compound, symmetry, theory, remark, result
monoclinic La3Ir2In3, C2/m, r2SCAN, -, density of states at the Fermi energy including spin-orbit interaction 0.46 per eV per atom
triclinic GdRuO4, P-1, r2SCAN, without LO-TO splitting, top zone-centre optical mode 756 cm^-1